Ir2Cu2Rh in C2/m
functional: PBEsol+DMFT
coefficient of the T-linear term in the electronic heat capacity: 11.420 mJ/(mol K²)

Ni3Li in Pm-3m
functional: PBEsol+DMFT
coefficient of the T-linear term in the electronic heat capacity: 30.776 mJ/(mol K²)

PtNi3 in R-3m
functional: PBEsol+DMFT
coefficient of the T-linear term in the electronic heat capacity: 70.72 mJ/(mol K²)

La2OsRu2Ni in C2/m
functional: PBEsol+DMFT
coefficient of the T-linear term in the electronic heat capacity: 11.664 mJ/(mol K²)

TaRuCoGa in F-43m
functional: PBEsol+DMFT
coefficient of the T-linear term in the electronic heat capacity: 17.508 mJ/(mol K²)

RuCo2NiAl2 in P3m1, under an applied pressure of 7.5 GPa
functional: PBEsol+DMFT
coefficient of the T-linear term in the electronic heat capacity: 30.954 mJ/(mol K²)

ScTiAg4 in P4/mmm, (101) surface, 12.8 Å film
functional: PBEsol+DMFT
coefficient of the T-linear term in the electronic heat capacity: 35.034 mJ/(mol K²)

Ta2Mn3Al in Cmmm
functional: PBEsol+DMFT
coefficient of the T-linear term in the electronic heat capacity: 34.350 mJ/(mol K²)

Sr3ZnCuO5 in Imm2
functional: PBEsol+DMFT
remark: doubtful: the k-mesh, or the interpolation on it, may be too coarse
coefficient of the T-linear term in the electronic heat capacity: 1.71 mJ/(mol K²)

Ti3PbB in Pm-3m, on the lattice of Ti3GaB
functional: PBEsol+DMFT
coefficient of the T-linear term in the electronic heat capacity: 10.460 mJ/(mol K²)

TiPtTe4 in P-3m1
functional: PBEsol+DMFT
coefficient of the T-linear term in the electronic heat capacity: 7.530 mJ/(mol K²)

Pd7Ag in Fm-3m
functional: PBEsol+DMFT
coefficient of the T-linear term in the electronic heat capacity: 42.432 mJ/(mol K²)